First-principles data

GGA-PBEsol gives monoclinic TaRe₃ [P2/m] a DOS within ~0.2 eV of E_F of 0.873 states/eV per atom, a Fermi velocity averaged over the Fermi surface of 5.138 10⁵ m/s, a G_Hill of 127.7 GPa, an aggregate Young's modulus Y (VRH) of 340.1 GPa, a direction-averaged Drude plasma frequency of 7.575 eV and a ρ × λ (directional average) of 5.707 10⁻¹⁶ Ω m². r²SCAN predicts that hexagonal GdHg₃ [P6₃/mmc] has a C11 of 85.4 GPa, a C12 of 60.5 GPa, a C13 of 50.1 GPa, a C33 of 110 GPa and a C44 of 18.6 GPa. r²SCAN predicts that orthorhombic Ca₂Pt₂Ag [Immm] has a bare Drude plasma energy of 4.54 eV, a minimum principal-axis bare plasma energy ħω_p,min of 3.77 eV, a lowest plasmon energy of 7.82 eV, a Q_LSP (−ε′/ε″) at 633 nm of 0.03, a solar energy absorption of an opaque layer of 49 % and a luminous transmittance of a 10 nm thick film of 36 %. HSE predicts that a Te antisite on the Pd site in trigonal BaPdTeO₆ [P312] (remark: further charges may be stable) has a transition level (2+/0) above E_v of 2.24 eV and a transition level (2+/0) below E_c of 1.08 eV. r2SCAN+rVV10 gives a-In₀.₅₁Si₀.₂₇Ge₀.₂₂O₁.₇₄₅ (remark: a learned potential made the glass) an electronic dielectric constant ε_el of 3.42 and a static dielectric constant of 10.7. RS-DDH predicts that rhombohedral BiAlCl₆ [R3̄] has a calculated E_g of 4.77 eV. HSE06+BSE predicts that BaB2SnO6 [R-3] (-1.5% biaxial strain in the (0001) plane, other dimensions held) has a binding energy of the lowest Q = 0 exciton of 0.960 eV and a BSE refractive index at 589 nm of 1.848. r²SCAN gives cubic CsNbN₂ [Fd3̄m] a Bader volume averaged over Cs sites of 35.1 Å^3, a Bader volume averaged over Nb sites of 12.1 Å^3 and a Bader volume averaged over N sites of 20.3 Å^3. HSE gives rhombohedral Y₁₅GaZr₁₆O₅₆ [R3̄m] a calculated E_g (with SOC) of 4.12 eV. r²SCAN gives triclinic RbCuNb₃Cl₉ [P1̄] a m_e* at 12° from the ab-plane normal of 17 mₑ, an electron effective mass along an axis tilted 12 degrees from [11̄0] of 20 mₑ and an electron effective mass along an axis tilted 3 degrees from [110] of 27 mₑ. r²SCAN predicts that the (101̄1) surface of rhombohedral Ti₅Al₂C₃ [R3̄m] (outermost layer half a layer of Ti, subsurface Al, Ti and Ti) has a vertical relaxation of surface titanium (negative towards the centre of the slab) of -0.16 Å. r2SCAN+U predicts that orthorhombic BiNiO₃ (bismuth nickel oxide) [Pnma] has a volume per atom of 12.3 Å^3/atom. PET-MAD-S 1.6 (machine-learned potential) predicts that orthorhombic MoP₂ (molybdenum diphosphide) [Cmc2₁] ((100) in-plane biaxial strain of -2%) has a lowest optical phonon frequency at Γ (imaginary shown as negative) of 203.7 cm⁻¹. HISS gives In4AsN3 [Pm-3m] (remark: doubtful: the cell and its end members may not have kept one structure) an InN–InAs mixing energy (Fm3̄m endmembers as reference) of 488.7 meV/atom. SevenNet-0 (machine-learned potential) gives tetragonal Pt₄CoAl₅ [P4/mmm] a lowest optical phonon frequency at Γ (imaginary shown as negative) of -29.92 cm⁻¹. r2SCAN+U predicts that orthorhombic UTiF₆ [Immm] has a hull distance of 92 meV/atom and a density of 4.16 g/cm³. r²SCAN gives B₃₂Fe₆₈ metallic glass (remark: a learned potential made the glass) a density of 7.109 g/cm³, a ⟨CN⟩ of 11.865, a mean nearest-neighbour bond distance of 2.395 Å and a formation energy per atom (E_form) of -0.027 eV atom⁻¹. r2SCAN+U predicts that tetragonal CaCdFeF₆ [P4₂nm] has a local magnetic moment on Fe of 3.48 Bohr magnetons. r²SCAN predicts that monoclinic Ni₄Zn₅Ga [C2/m] has a wavelength of the reflectance dip of 420 nm and a R at the reflectance dip of 40 %. GGA-PBEsol predicts that K2CdSiTe4 [I-42m] (+1.2% shear strain between [110] and [001]) has a lowest optical phonon frequency at Γ (imaginary shown as negative) of 39.98 cm⁻¹. r²SCAN gives orthorhombic NbRuB₃ [Cmcm] a plasma frequency of 3.84 eV, a root-mean-square Fermi velocity of 3.91 ×10⁵ m/s, a ρ·λ of 14.6 ×10⁻¹⁶ Ω m², a minimum plasma energy ħω_p of 2.69 eV, a maximum plasma frequency of 5.07 eV and a ρλ along the most favorable axis of 8.66 ×10⁻¹⁶ Ω m². r2SCAN+rVV10 predicts that Pm-3m Cu3Au(110) on Pnma ScAlO3(001) (remark: this method failed a lab check: work of separation) has an interface separation energy of 1.47 J/m². r2SCAN+rVV10 gives tetragonal Y₈Bi₇Te₉ [P4̄m2] a magnetic moment of 0.00 Bohr magnetons per atom. r2SCAN+U gives monoclinic CrF₃ (chromic fluoride) [P2₁/c] a volume per atom of 11.9 Å^3/atom.